Calculations on CrSn₄Se₈ in #166 with r2SCAN+rVV10 yield a centre of gravity of the occupied Se 4p states with respect to the Fermi energy of -3.27 eV. With r2SCAN+rVV10, we obtain for La₄P₂Te in #166 a centre of gravity of the occupied Te 5s states with respect to the Fermi energy of -11.75 eV, an electron occupation of the 5p subshell per tellurium atom of 4.4 and a centre of gravity of the occupied Te 5p states with respect to the Fermi energy of -3.44 eV. With r²SCAN, we obtain for BaLaCo₄P₄ in #123 a centre of gravity of the occupied Co 3d states with respect to the Fermi energy of -2.29 eV, an electron occupation of the 3p subshell per phosphorus atom of 3.9 and a centre of gravity of the occupied P 3p states with respect to the Fermi energy of -4.33 eV. Calculations on LaMnCoP₂ in #119 with r²SCAN yield a centre of gravity of the occupied Co 3d states with respect to the Fermi energy of -2.39 eV, an electron occupation of the 3p subshell per phosphorus atom of 3.8 and a centre of gravity of the occupied P 3p states with respect to the Fermi energy of -4.12 eV. Calculations on Cu₂GaS₃ in #44 with r²SCAN yield a centre of gravity of the occupied S 3p states with respect to the Fermi energy of -3.76 eV. With r2SCAN+rVV10, we obtain for Y₈Ge₃AsTe₃ in #166 a centre of gravity of the occupied Te 5p states with respect to the Fermi energy of -3.89 eV. With r2SCAN+rVV10, we obtain for TlAg₂RuBr₈ in #10 a centre of gravity of the occupied Ru 4d states with respect to the Fermi energy of -2.31 eV, an electron occupation of the 4p subshell per bromine atom of 5.3 and a centre of gravity of the occupied Br 4p states with respect to the Fermi energy of -3.14 eV. Calculations on TaV3C2As2 in P3m1 with r²SCAN yield a centre of gravity of the occupied As 4s states with respect to the Fermi energy of -12.07 eV, an electron occupation of the 4p subshell per arsenic atom of 3.6 and a centre of gravity of the occupied As 4p states with respect to the Fermi energy of -4.27 eV. Calculations on U₂Ni₁₂P₇ in #174 with r²SCAN yield a centre of gravity of the occupied P 3p states with respect to the Fermi energy of -5.33 eV. Calculations on YCo₄As₂ in #136 with r²SCAN yield a centre of gravity of the occupied As 4p states with respect to the Fermi energy of -4.50 eV. With r2SCAN+rVV10, we obtain for Ag₅Si₂Te₇ in #5 a centre of gravity of the occupied Te 5p states with respect to the Fermi energy of -2.75 eV.